Calculated properties

formula & space group & theory & remark & result \\
\hline
AuSiP & R3m & HSE06 + SOC & - & intrinsic carrier conc. (T = 900 K) 4.9e+16 per cm³ \\
TbPdAs & Pnma & r2SCAN + SOC & The undoped crystal's own electrons and holes change the coefficient by 10 μV/K or more up to 10¹⁹ per cm³ at 300 K, up to 10²⁰ at 600 K and up to 10²⁰ at 900 K, and the second set's often at heavier doping and lower temperature too. Those values, of which some even have their sign reversed, hang on the overlap, and on giving electrons and holes the same relaxation time. r2SCAN can close a real gap. In the DFT code and without spin-orbit coupling, HSE06 gives these bands no gap & intrinsic carrier conc. (T = 300 K) 7.5e+18 per cm³; intrinsic carrier conc. (T = 600 K) 3.4e+19 per cm³; intrinsic carrier conc. (T = 900 K) 8e+19 per cm³ \\
rhombohedral Zn$_3$InGaO$_6$ & R3m & r2SCAN + SOC & - & intrinsic carrier conc. (T = 900 K) 4.7e+15 per cm³ \\
monoclinic HgSnS & P2$_1$/m & r2SCAN + SOC & The undoped crystal's own electrons and holes change the coefficient by 10 μV/K or more up to 10²⁰ per cm³ at 300 K, up to 10²⁰ at 600 K and up to 10²⁰ at 900 K, and the second set's often at heavier doping and lower temperature too. Those values hang on the overlap, and on giving electrons and holes the same relaxation time. r2SCAN can close a real gap. HSE06 gives these bands no gap & intrinsic carrier conc. (T = 300 K) 5.6e+19 per cm³; intrinsic carrier conc. (T = 600 K) 8e+19 per cm³; intrinsic carrier conc. (T = 900 K) 1.2e+20 per cm³ \\
monoclinic Bi$_3$AsSe$_3$ & P2$_1$/m & r2SCAN + SOC & The undoped crystal's own electrons and holes change the coefficient by 10 μV/K or more up to 10¹⁹ per cm³ at 300 K, up to 10²⁰ at 600 K and up to 10²⁰ at 900 K, and the second set's often at heavier doping and lower temperature too. Those values, of which some even have their sign reversed, hang on the gap, and on giving electrons and holes the same relaxation time. r2SCAN usually makes a gap too narrow. HSE06 gives these bands a gap of 0.04 eV & intrinsic carrier conc. (T = 300 K) 1.7e+18 per cm³; intrinsic carrier conc. (T = 600 K) 1.4e+19 per cm³; intrinsic carrier conc. (T = 900 K) 4.9e+19 per cm³ \\
NiSi3P4 & I-42m & r2SCAN + SOC & The undoped crystal's own electrons and holes change the coefficient by 10 μV/K or more up to 10¹⁹ per cm³ at 600 K and up to 10²⁰ at 900 K, and the second set's often at heavier doping and lower temperature too. Those values hang on the gap, and on giving electrons and holes the same relaxation time. r2SCAN usually makes a gap too narrow. HSE06 gives these bands a gap of 0.90 eV & intrinsic carrier conc. (T = 300 K) 6.3e+15 per cm³; intrinsic carrier conc. (T = 600 K) 1.5e+18 per cm³; intrinsic carrier conc. (T = 900 K) 1.4e+19 per cm³ \\
monoclinic Ge$_2$AsS$_2$ & C2/m & r2SCAN + SOC & The undoped crystal's own electrons and holes change the coefficient by 10 μV/K or more up to 10²¹ per cm³ at 300 K, up to 10²¹ at 600 K and up to 10²¹ at 900 K, and the second set's often at heavier doping and lower temperature too. Those values hang on the overlap, and on giving electrons and holes the same relaxation time. r2SCAN can close a real gap. HSE06 gives these bands no gap & intrinsic carrier conc. (T = 300 K) 2e+21 per cm³; intrinsic carrier conc. (T = 600 K) 2e+21 per cm³; intrinsic carrier conc. (T = 900 K) 2e+21 per cm³ \\
cubic Zn$_8$TeSe$_7$ & F$\bar{4}$3m & r2SCAN + SOC & - & intrinsic carrier conc. (T = 900 K) 3e+15 per cm³ \\